First-principles data

[GGA-PBEsol] VRuNiSi3 in R3m: unit cell volume (hexagonal axes) = 253.6 Å³, number of atoms in the cell = 18
[r²SCAN] KNb3O8 (potassium triniobate) in Cmcm: unit cell volume (48 atoms) = 726.2 Å³, volume per atom = 15.13 Å³
[r2SCAN+rVV10] Ni3Ga2Sb4 in P21/c: unit cell volume (Z = 2) = 332.6 Å³
[LDA] Lu3GaO6 in Cmc21: unit cell volume = 478.8 Å³, number of formula units Z = 4
[r2SCAN+rVV10] Cs2Au3 in Immm: unit cell volume (Z = 8) = 1400 Å³
[r2SCAN+SOC] Ba3SiS4O in R3m: unit cell volume (hexagonal axes, 27 atoms) = 757.7 Å³, volume per atom = 28.06 Å³
[GGA-PBEsol] WFe2Ni in P4/mmm: unit cell volume = 45.77 Å³, number of atoms in the cell = 4
[EAM (force field)] TiTaMo2 in Cmcm: unit cell volume = 264.2 Å³, number of atoms in the cell = 16
[CHGNet 0.3.0 (machine-learned potential)] Ca3SnSe4 in P4/mmm: unit cell volume = 216.3 Å³, number of atoms in the cell = 8, volume per atom = 27.04 Å³
[GGA-PBEsol] Hg4N2ICl in P63/mmc: unit cell volume = 428.2 Å³, number of formula units Z = 2
[r2SCAN+U] LiYVO4 in Pmc21: unit cell volume (28 atoms) = 289.2 Å³, volume per atom = 10.33 Å³
[GGA-PBE] La2Co2AlAs in P4mm: unit cell volume (6 atoms) = 126.3 Å³, volume per atom = 21.06 Å³